## FeTiO3 [Cc]
r2SCAN+U results
shear elastic modulus: 72.7 GPa
modulus of elasticity in tension: 192 GPa
lateral contraction ratio ν: 0.32
crystal density: 4.79 g/cm3
bulk modulus: 177 GPa
elastic anisotropy index Aᵁ: 0.30
expt.: FeTiO3 (ilmenite, R-3): density 4.75 g/cm³ (specific gravity of mineral), bulk modulus 170 GPa (298 K)

## orthorhombic AlCrF₅ [Immm], u: 8.4, double counting: following, bands: r2scan, kelvin: 600
r2SCAN+DMFT at 600 K with U = 8.4 eV results
percentage of magnetic-ion-derived states at the poorer edge of the DMFT gap E_g, reported as 0 if E_g is zero or set by a wide band: 83 %

## NiAs-type vanadium phosphide
r2SCAN+rVV10 results
crystal density: 4.91 g/cm3
energy above the convex hull of competing phases: -59 meV per atom
cohesion energy: 5.17 eV/atom
DOS at the Fermi level: 0.38 per eV per atom
expt.: density 5 g/cm³ (specific gravity)

## AlF3 [Cmcm], O on F's site, site 4c at 0 0.03 0.25
r2SCAN with HSE06 band edges results
zero-phonon line (ZPL) for electron capture at q = 0: 5.15 eV
relaxation energy E_rel (electron capture, initial charge 0): 1.91 eV
average phonon energy for electron capture in charge state 0: 73 meV
S (Huang–Rhys, lower bound) for e⁻ capture at q = 0: 26.3
PL peak position for radiative electron capture by the 0 charge state: 3.24 eV